Cu2GeS3 in Imm2, orthorhombic
functional: DFT (r2SCAN)
vibrational Helmholtz free energy at 50 K: 38 meV/atom
vibrational Helmholtz free energy at 100 K: 34 meV/atom
vibrational Helmholtz free energy at 200 K: 17 meV/atom
vibrational Helmholtz free energy at 600 K: -134 meV/atom
vibrational Helmholtz free energy at 1000 K: -357 meV/atom

Nb8Ag in I4/mmm, tetragonal, under biaxial strain of -0.5% in the (001) plane
functional: DFT-PBEsol
softest optical mode frequency at q = 0 (negative if unstable): 108.5 1/cm

AgSc(SeO4)2 in C2/m, monoclinic
functional: DFT (r2SCAN)
volume per atom: 14.7 A^3/atom

CaAu8Sb3 in P1, triclinic
functional: DFT (r2SCAN)
volume per atom: 20.9 A^3/atom

Ag2MnGeS4 in I-4, tetragonal
functional: hybrid DFT (HSE06)
electronic contribution to the dielectric constant: 5.71
refraction index: 2.39
optical birefringence: 0.032
reflectance in the transparent region below the gap: 0.168
electronic contribution to the polarizability: 25.8 Å³ per formula unit

NbGa3 in I4/mmm, (101) surface, ending in half a plane of Ga over Ga and Nb
functional: DFT (r2SCAN)
surface energy per unit area: 1.46 J/m²

SrCa3Cu2O6 in Cm, monoclinic
functional: DFT (r2SCAN)
T_ord (mean field): 481 K
Curie-Weiss temperature θ_CW: -367 K
energy span of the magnon dispersion: 488 meV
largest spin-wave velocity: 270 km/s

ErAu3 in Pmmn, orthorhombic
functional: DFT (r2SCAN)
ħω_p (intraband, unscreened): 5.06 eV
minimum unscreened plasma energy over polarizations: 4.55 eV
first (lowest) plasmon energy: 12.54 eV
plasmonic figure of merit −ε′/ε″ at 633 nm: 0.57
fraction of incident sunlight absorbed by an opaque specimen: 35 %
luminous transmittance of a 10 nm thick film: 33 %

Si/Si1−xGex (x = 0.6875) interface, strained to Si0.84375Ge0.15625 (001)
functional: HSE06 + spin-orbit coupling
conduction-band offset (Si0.3125Ge0.6875 minus Si): 0.341 eV
valence-band offset (Si minus Si0.3125Ge0.6875): -0.641 eV
computed band gap of Si: 1.027 eV
computed band gap of Si0.3125Ge0.6875: 0.727 eV

CoSbS in P2_13, cubic
functional: DFT (r2SCAN)
static k value: 26.7

RaPdCl6 in R-3m, rhombohedral
functional: hybrid DFT (HSE06)
computed smallest direct band-gap energy E_g,dir: 1.79 eV
computed energy gap including spin-orbit interaction: 1.78 eV
computed SOC-corrected minimum direct gap: 1.78 eV

C6H6BBrO2 in P-1, triclinic
functional: r2SCAN+rVV10 shifted to the HSE06 gap
n (λ = 589 nm, E at 47° to c): 1.54
principal refractive index at 589 nm (33° from a): 1.85
refractive index at 589 nm for light polarized at 29° to b: 2.04

BaPtCd2 in Cmcm, orthorhombic
functional: DFT (r2SCAN)
remark: metallic, and in good metals electrons carry most of the heat
Pugh ratio (K/G): 2.10
compressional wave velocity: 2.87 km/s
transverse sound velocity: 1.55 km/s
Debye-averaged speed of sound: 1.73 km/s
Debye temperature T_D: 174 K
κ_min: 0.38 W m-1 K-1

layered perovskite Sr2IrO4, Ir and Sr on each other's sites, charge: 0
functional: DFT (r2SCAN)
remark: ends as another defect, in which an exchanged atom lies far from the site that it was given
swap energy ΔE_swap for two nearby atoms: 4.75 eV

ZrTeSe4 in C2/m, monoclinic
functional: r2SCAN+rVV10 shifted to the HSE06 gap
computed absorption onset relative to the band gap: 0.28 eV
direct absorption onset at α = 10 μm⁻¹: 1.51 eV
direct contribution to the absorption coefficient at 589 nm: 55 per μm
photovoltaic efficiency limit of a 0.5 μm film from direct optical transitions: 25.8 %

LiVO2 in P63/mmc
functional: DFT-PBEsol
softest optical mode frequency at q = 0 (negative if unstable): 99.74 1/cm
mean phonon thermal conductivity κ_ph at a temperature of 300 K: 44.21 W m-1 K-1
lattice thermal conductivity perpendicular to the c axis at 300 K: 62.28 W m-1 K-1
lattice thermal conductivity κ_L along c at 300 K: 8.069 W m-1 K-1
directionally averaged lattice thermal conductivity at 300 K without isotope scattering: 46.20 W m-1 K-1

Rh2CuSi in P4/mmm, neutral He interstitial, 32-atom cell
functional: DFT (r2SCAN)
DOS near E_F (about ±0.4 eV): 0.371 states/eV per atom

Yb5Cu2Cd in I4/mcm, tetragonal, neutral ytterbium vacancy (V_Yb) (14-fold site), supercell size: 32 atoms, reference: pure elements
functional: DFT (r2SCAN)
formation enthalpy: 1.31 eV

Cs3K2UO6 in C2/m, monoclinic
functional: DFT (r2SCAN)
U 5f orbital occupancy per atom: 2.5
band center ε_5f − E_F of occupied U states: -1.51 eV
O 2p orbital occupancy per atom: 4.8
band center ε_2p − E_F of occupied O states: -1.47 eV

BaYb2NiO5 in Immm, orthorhombic
functional: r2SCAN+U
E_above_hull: 21 meV/atom
density: 8.66 g/cm3
formation enthalpy with spin-orbit coupling: -2.916 eV per atom

Ni2PdSe4 in Fd-3m
functional: r2SCAN + spin-orbit coupling
Ni orbital moment for magnetization along the a axis: 0.010 Bohr magnetons
Pd orbital moment for magnetization along the a axis: 0.006 Bohr magnetons

HfTiO4 in I4_1/a, tetragonal, self-trapped hole
functional: DFT (r2SCAN)
trap level above the valence band edge: 1.54 eV
barrier height for site-to-site hopping: 0.14 eV

NaAgCaBr4 in Imma
functional: r2SCAN+rVV10
density of states effective mass for electrons: 0.33 m_0
conduction band effective density of states N_c at 300 K: 4.9e+18 cm^-3
energy of the next conduction band above the lowest one: 0.99 eV
hole effective mass m_p*: 2.1 m_0
valence-band density-of-states effective mass: 2.6 m_0
N_v at 300 K: 1.1e+20 cm^-3

La3BO3N2 in Pnma, orthorhombic, self-trapped hole
functional: DFT (r2SCAN)
E_ST: 0.38 eV
trap level above the valence band edge: 1.18 eV
lattice deformation energy: 0.80 eV